## ZrCaAs2 (space group R-3m)
r²SCAN results
calculated energy band gap: 0.0 eV

## Cs2Ho2HfS6 (space group C2/m)
HSE results
remark: 4f levels left out
calculated energy band gap: 2.9 eV

## zinc blende beryllium selenide (space group F-43m), (111) in-plane biaxial strain of -1.2%
SevenNet-l3i5 (machine-learned potential) results
lowest optical phonon frequency at Γ (imaginary shown as negative): 479.8 cm⁻¹

## AlGa8 (space group I4/mmm)
r²SCAN results
bandwidth of hyperbolic dispersion: 0.00 eV
average interband ε₂ between 800 and 2500 nm: 38

## K7Au5Sb4O16 (space group P2), on the lattice of K7Ag5Sb4O16
HSE results
remark: doubtful
direction-averaged hole mass mh (harmonic mean): 2.098 m_0

## CdMg2TeSe2 (space group Cmc2_1)
r²SCAN+rVV10 and r²SCAN results
most intense Raman peak: 124 cm⁻¹
percentage contribution of the strongest mode to the total integrated Raman intensity: 31
absolute Raman scattering efficiency of the strongest line: 150 ×10⁻⁹ per cm per sr
total Raman scattering efficiency S: 480 ×10⁻⁹ per cm per sr
orientationally averaged clamped-ion permittivity: 5.16

## GaAlB2O6 (space group R-3), T = 600 K
r²SCAN results
κL ∥ a (within one 100 nm grain): 8.3 W/mK
intragrain lattice thermal conductivity along b for a grain size of 100 nm: 8.3 W/mK
c-axis κph within one 100 nm crystallite: 6.3 W/mK

## Y2Zr2O7 (space group Cm), (10-1) surface
r²SCAN results
surface formation energy: 1.0 J m-2

## CrInF5 (space group Immm)
r²SCAN+U results
remark: has imaginary modes; without LO-TO splitting
highest-frequency Γ mode without LO–TO splitting: 661 cm⁻¹

## orthorhombic V3B4 (001) on hexagonal InGaO3 (11-20)
r²SCAN+rVV10 results
remark: this method failed a lab check: work of separation
W_sep: 3.10 J m-2

## ThCoI (space group P-3m1)
HSE results
calculated energy band gap: 0.0 eV

## bixbyite scandia, Mg_Sc-Mg_Sc associate
HSE results
defect magnetic moment μ in the q = 0 state: 0 μ_B
defect magnetic moment μ in the q = -2 state: 0 μ_B

## In4NiYb (space group Cmcm)
r²SCAN results
C44: 32.2 GPa
C55: 47.9 GPa
C66: 31.7 GPa

## In2PdIrBa (space group Cmme), Pb_In center (5-fold site), sublattice concentration 1/12
HSE results
mean density of states in a window of roughly ±0.4 eV centred on EF: 0.458 states/eV per atom

## TiNaCsF6 (space group Pbcm)
r²SCAN + SOC results
spin-splitting energy ΔE (VB): 0.00 meV
valence-band spin-splitting strength αv: 0.00 eV Å
conduction-band spin splitting: 0.00 meV
conduction-band spin-splitting coefficient α: 0.00 eV Å

## P2Se2O9 (space group Cc)
r²SCAN results
bulk modulus K: 62 GPa